First-principles data

Within GGA-PBEsol, ScMn2Al5 (I4/mmm) is found to have a volume of the unit cell of 237.4 Å³ and a number of formula units Z of 2.